Cs2CaThO4 (space group P2/m) | r²SCAN | density ρ 6.27 g/cm^3 | energy relative to the most stable decomposition products 29 meV atom⁻¹ | cohesive energy 5.39 eV/atom
orthorhombic ordered DyOI0.5Br0.5 (space group Pmma) | PBE | density ρ 5.58 g/cm^3 | energy relative to the most stable decomposition products 630 meV atom⁻¹
Ca2Ga2SiO6(OH)2 (space group I-42m) | r²SCAN+rVV10 | density ρ 3.57 g/cm^3 | energy relative to the most stable decomposition products 8 meV atom⁻¹ | cohesive energy 5.37 eV/atom
orthorhombic Ag2CuAsS4 (space group Pmn21) | r²SCAN | density ρ 4.79 g/cm^3 | energy relative to the most stable decomposition products 25 meV atom⁻¹ | cohesive energy 3.22 eV/atom
VO2 (space group Cm) | r²SCAN+U | density ρ 4.75 g/cm^3 [observed: VO2 (P21/c): density = 4.65 g/cm³]
monoclinic Ca4IrN3 (space group C2/m) | r²SCAN+rVV10 | density ρ 4.58 g/cm^3 | cohesive energy 4.74 eV/atom | total DOS at the Fermi energy 0.097 per eV per atom
Y3Ga2As2 (space group R-3m) | r²SCAN | density ρ 5.71 g/cm^3 | energy relative to the most stable decomposition products 19 meV atom⁻¹ | cohesive energy 4.75 eV/atom | total DOS at the Fermi energy 0.27 per eV per atom
Ca2CdAs2 (space group Cmc21) | r²SCAN+rVV10 | density ρ 4.54 g/cm^3 | energy relative to the most stable decomposition products -51 meV atom⁻¹ | cohesive energy 3.50 eV/atom